Computed values

Ba1 Ga5 Pt3 (space group #63) by r2SCAN → principal EFG component V_zz at the Ba site 0.54 ×10²¹ V/m², asymmetry parameter of the electric field gradient at Ba 0.88, magnitude of e²qQ/h at the Ba site 3.09 MHz, highest pure quadrupole resonance frequency of barium 1.73 MHz
Ca3As2 (space group P-3m1) by r2SCAN+rVV10 → principal EFG component V_zz at the As site 1.67 ×10²¹ V/m², asymmetry parameter of the electric field gradient at As 0.00, magnitude of e²qQ/h at the As site 12.5 MHz, highest pure quadrupole resonance frequency of arsenic 6.27 MHz